Calculated properties

According to GGA-PBE, monoclinic NdCoHg$_{4}$ in P2$_{1}$/m has a unit cell volume of 275.0 Å³, a number of formula units Z of 2 and a volume per atom of 22.92 Å³.

According to SevenNet-l3i5 (machine-learned potential), monoclinic GeSi$_{3}$O$_{8}$ in C2/m has a cell volume V of 201.5 Å³ and a number of atoms in the cell of 24.

At the HSE06+D3(BJ) level, trigonal TiSn$_{2}$Te$_{6}$ in P$\bar{3}$1m shows a unit cell volume of 256.5 Å³ and a number of atoms in the cell of 9.

According to GGA-PBEsol, orthorhombic AuPd$_{3}$ in Pmm2 has a cell volume V of 60.87 Å³ and a number of atoms in the cell of 4.